Computed values

Within r²SCAN+rVV10, CaAgP(10-10) on top of GaAs(111)A, fit 2 is found to have a shortest distance across of 2.40 Å. RuB2(100) on top of cubic C(111) was studied in r²SCAN+rVV10, where its shortest distance across equals 1.62 Å. Cu(110) on top of CaSO4(001), fit 3 was studied in r²SCAN+rVV10, where its shortest distance across equals 2.06 Å and its interface dipole equals 0.654 eV. Within r²SCAN+rVV10, Zr(10-10) on top of HfO2(010) [Pbca], fit 3 is found to have a shortest distance across of 2.17 Å and an interface dipole of -0.186 eV. Within r²SCAN+rVV10, Nb(110) on top of La2O2S(0001), fit 2 is found to have a shortest distance across of 2.05 Å and an interface dipole of 2.49 eV. Fd-3m TiW(100) [bcc (100)] on I41md NbAs(001) was studied in r²SCAN+rVV10, where its shortest distance across equals 2.38 Å. Within r²SCAN+rVV10, Ir(110) on top of SnO2(100) is found to have a shortest distance across of 1.95 Å and an interface dipole of -1.66 eV. Within r²SCAN+rVV10, Ta2C(01-11) on top of Bi2O2Te(103) is found to have a shortest distance across of 2.00 Å and an interface dipole of 0.511 eV. LaRu2(100) on top of LiBr(100) was studied in r²SCAN+rVV10, where its shortest distance across equals 2.89 Å and its interface dipole equals 0.504 eV. Pm-3m LaSn3(110) on F-43m GaP(110) was studied in r²SCAN+rVV10, where its shortest distance across equals 2.59 Å and its interface dipole equals -0.70 eV. P63/mmc C(0001) on R-3m Ba3Nb2O8(0001) was studied in r²SCAN+rVV10, where its shortest distance across equals 3.21 Å and its interface dipole equals 0.12 eV. YPd3(110) on top of YScO3(001) was studied in r²SCAN+rVV10, where its shortest distance across equals 2.17 Å. Within r²SCAN+rVV10, F-43m AlAs(100) on Fd-3m C(100) is found to have a shortest distance across of 1.92 Å. TiW(110) [bcc (110)] on top of MgGeP2(110) was studied in r²SCAN+rVV10, where its shortest distance across equals 2.39 Å and its interface dipole equals 0.21 eV. Within r²SCAN+rVV10, Al(100) on top of Ca3WO6(001) is found to have a shortest distance across of 1.78 Å and an interface dipole of 2.65 eV. Within r²SCAN+rVV10, Fd-3m C(111) on P21/m HfSe3(001) is found to have a shortest distance across of 1.99 Å. Within r²SCAN+rVV10, WN(10-10) on top of InPS4(100) is found to have a shortest distance across of 3.09 Å and an interface dipole of 0.20 eV. Within r²SCAN+rVV10, NbAs2(10-1) on top of cubic CdSe(100) is found to have a shortest distance across of 2.45 Å and an interface dipole of -0.66 eV. MgGeAs2(001) on top of Sr2In2O5(100) was studied in r²SCAN+rVV10, where its shortest distance across equals 1.80 Å and its interface dipole equals 1.28 eV. Within r²SCAN+rVV10, TaO2(100) on top of LaOCl(001) is found to have a shortest distance across of 2.46 Å and an interface dipole of 0.51 eV. Within r²SCAN+rVV10, R-3m CuRhO2(10-14) on F-43m BAs(110) is found to have a shortest distance across of 1.37 Å. Within r²SCAN+rVV10, I4/mcm Co2B(110) on P63mc InN(0001)A is found to have a shortest distance across of 1.83 Å and an interface dipole of 0.15 eV. Sn(110) on top of BaZrO3(100), fit 2 was studied in r²SCAN+rVV10, where its shortest distance across equals 2.20 Å and its interface dipole equals 2.92 eV. Within r²SCAN+rVV10, RbMnF3(100) on top of Si(100) is found to have a shortest distance across of 1.62 Å and an interface dipole of -1.80 eV. Within r²SCAN+rVV10, Au(111) on top of Ca2Ge(100) is found to have a shortest distance across of 2.57 Å and an interface dipole of 2.81 eV. Within r²SCAN+rVV10, Fm-3m Au(110) on Ia-3 Lu2O3(110) is found to have a shortest distance across of 2.25 Å and an interface dipole of 1.71 eV. cubic C(111) on top of Bi2Te2Se(0001) was studied in r²SCAN+rVV10, where its shortest distance across equals 2.40 Å. Within r²SCAN+rVV10, Ag2F(10-10) on top of SnO2(110), fit 2 is found to have a shortest distance across of 2.02 Å and an interface dipole of -1.24 eV. Within r²SCAN+rVV10, Ni5Ge3(001) on top of BP(111)B is found to have a shortest distance across of 1.94 Å and an interface dipole of -0.56 eV. AuSn(10-10) on top of BaPdS2(110) was studied in r²SCAN+rVV10, where its shortest distance across equals 2.80 Å and its interface dipole equals 1.24 eV. Within r²SCAN+rVV10, δ-NbN(100) on top of Ca3WO6(010) is found to have a shortest distance across of 1.95 Å and an interface dipole of -0.0174 eV. Within r²SCAN+rVV10, HoTl(111) on top of cubic C(111) is found to have a shortest distance across of 2.30 Å.